According to r2SCAN with HSE06 band edges, a Li_Mg center in MgSrSi (Pnma) (growth conditions most conducive to defect formation) has a defect formation energy with E_F halfway between the VBM and CBM of -0.04 eV.

According to r2SCAN+rVV10 with HSE06 band edges, As vacancy in AsS2 (P21) (site 2a at 0.27 0.28 0.94, in the growth that favours it most) (remark: From another starting structure this defect rearranged the whole cell, so a lower form exists, its energies are upper limits, and its levels may be wrong) has a defect formation energy with E_F halfway between the VBM and CBM of 1.14 eV.

According to r2SCAN+rVV10 with HSE06 band edges, a Ge_S center in germanium disulfide (P4_2/nmc) (growth conditions most conducive to defect formation) (remark: further charges may be stable) has a defect formation energy with E_F halfway between the VBM and CBM of 0.60 eV.

According to r2SCAN+rVV10 with HSE06 band edges, a V_Bi center in tetradymite-type Bi2Te2Se (growth conditions most conducive to defect formation) has a defect formation energy with E_F halfway between the VBM and CBM of 1.17 eV.

At the r2SCAN with HSE06 band edges level, a V_Ga center in ordered In1.5Ga0.5O3 (R-3) (3a position (0, 0, 0), optimal growth conditions for forming this defect) shows a defect formation energy with E_F halfway between the VBM and CBM of 6.35 eV.

According to r2SCAN with HSE06 band edges, Te vacancy in Zn3TeS2 (Cc) (in the growth that favours it most) has a defect formation energy with E_F halfway between the VBM and CBM of 2.10 eV.

At the r2SCAN+rVV10 with HSE06 band edges level, a Cl_Se center in 3R-indium monoselenide (3a position (0, 0, 0.28), optimal growth conditions for forming this defect) shows a defect formation energy with E_F halfway between the VBM and CBM of 0.65 eV.

At the r2SCAN with HSE06 band edges level, a Mg_Cu center in 2H beta-copper(I) thiocyanate (chemical potentials set by the host's decomposition products) (remark: further charges may be stable) shows a defect formation energy with E_F halfway between the VBM and CBM of 1.40 eV.